First-principles data

* gallium aluminum nitride GaAl3N4 (Pm): PET-OMAD-S (machine-learned potential) volume of the conventional unit cell 171.1 Å³, number of formula units Z 2
* lanthanum gold oxide LaAuO3 (Ama2): DFT (PBEsol) volume of the conventional unit cell 296.3 Å³, number of atoms in the cell 20
* niobium nitride Nb8N5 (Cmmm): PET-OMat-S (machine-learned potential) volume of the conventional unit cell 337.2 Å³, number of atoms in the cell 26
* barium strontium calcium silicide Ba3SrCa4Si4 (Pm): PET-OMat-S (machine-learned potential) volume of the conventional unit cell 389.6 Å³, number of formula units Z 1
* titanium germanide TiGe (Pnma): DFT (PBEsol) volume of the conventional unit cell (8 atoms) 124.9 Å³
* Ta2Au2C (R-3m): DFT (PBEsol) volume of the conventional unit cell (hexagonal axes, Z = 3) 225.7 Å³, volume per atom 15.05 Å³
* Tl4SrTe3 (I4/mcm): r2SCAN meta-GGA volume of the conventional unit cell (32 atoms) 1096 Å³
* W3Ni4Pt2 (Cmcm): r2SCAN meta-GGA volume of the conventional unit cell 476.3 Å³, number of atoms in the cell 36
* Ta2CrMn2Co (C2/m): SevenNet-0 (machine-learned potential) volume of the conventional unit cell 158.8 Å³, number of formula units Z 2
* Mg2Y2Cu intermetallic (Ibam): r2SCAN meta-GGA volume of the conventional unit cell (Z = 4) 483.4 Å³
* indium gallium antimonide InGa2Sb3 (Cmc21): r2SCAN+rVV10 volume of the conventional unit cell 729.4 Å³, number of formula units Z 4
* RbLiO (Pnma): HSE06 hybrid DFT volume of the conventional unit cell (Z = 4) 204.2 Å³
* thorium cobalt silicide ThCo2Si2 (I4/mmm): DFT (PBE) volume of the conventional unit cell (10 atoms) 157.4 Å³
* CaMgNi3O8 (Cm): HSE06 hybrid DFT volume of the conventional unit cell (Z = 2) 268.1 Å³, volume per atom 10.31 Å³
* zirconium zinc indium nitride Zr4ZnInN2 (P-6m2): DFT (PBEsol) volume of the conventional unit cell (8 atoms) 131.7 Å³
* BeBa3N2O (P4/mmm): DFT (PBEsol) volume of the conventional unit cell (7 atoms) 140.2 Å³
* orthorhombic SnCd2O4: DFT (PBEsol) volume of the conventional unit cell 178.4 Å³, number of atoms in the cell 14
* SiSe2 (P-3m1): r2SCAN+rVV10 volume of the conventional unit cell 65.04 Å³, number of formula units Z 1
* BaAgGe3 (Fmm2): r2SCAN meta-GGA volume of the conventional unit cell (Z = 4) 460.7 Å³
* lithium rhodium silicide LiRhSi (P4/nmm): r2SCAN meta-GGA volume of the conventional unit cell 96.60 Å³, number of atoms in the cell 6
* Zn(HSeO3)2·4H2O (C2/c): r2SCAN+rVV10 volume of the conventional unit cell (92 atoms) 945.8 Å³
* PdCu2Ag6 (Immm): r2SCAN meta-GGA volume of the conventional unit cell (18 atoms) 284.1 Å³, volume per atom 15.79 Å³
* hafnium molybdenum nitride HfMoN2 (P-6m2): MACE-MPA-0 (machine-learned potential) volume of the conventional unit cell (4 atoms) 49.72 Å³, volume per atom 12.43 Å³
* W2MoCo2Ni7 intermetallic (C2/m): EAM (force field) volume of the conventional unit cell 287.8 Å³, number of formula units Z 2
* Ag4Al intermetallic (I4/m): r2SCAN meta-GGA volume of the conventional unit cell 167.8 Å³, number of atoms in the cell 10, volume per atom 16.78 Å³
* Na3GeSe3 (P21/c): r2SCAN+rVV10 volume of the conventional unit cell 701.4 Å³, number of formula units Z 4, volume per atom 25.05 Å³
* uranium zirconium carbide UZr2C3 (P-3m1): r2SCAN meta-GGA volume of the conventional unit cell 83.70 Å³, number of atoms in the cell 6
* ScZrRuCu intermetallic (Imm2): HSE06 hybrid DFT volume of the conventional unit cell 136.1 Å³, number of atoms in the cell 8, volume per atom 17.01 Å³
* MnP-type IrSi: r2SCAN meta-GGA volume of the conventional unit cell (Z = 4) 113.0 Å³
* ZnSiAsP (I212121): r2SCAN+rVV10 volume of the conventional unit cell 319.2 Å³, number of formula units Z 4
* PtAgIn6 intermetallic (P-6m2): HSE06 hybrid DFT volume of the conventional unit cell (Z = 1) 188.5 Å³
* WNbGe2Si2 (Cm): PET-OMAD-S (machine-learned potential) volume of the conventional unit cell (12 atoms) 175.7 Å³